Simulation summary

We ran r2SCAN on Ti2PtCu2AuZn2 in P-4m2 and found that its plasma frequency is 3.61 eV, its Fermi-surface rms average of vF is 3.39 ×10⁵ m/s, its figure of merit ρ0λ is 13.4 ×10⁻¹⁶ Ω m², its minimum plasma frequency is 3.59 eV, its maximum plasma energy ħω_p is 3.62 eV and its ρλ product along the best axis is 13.1 ×10⁻¹⁶ Ω m².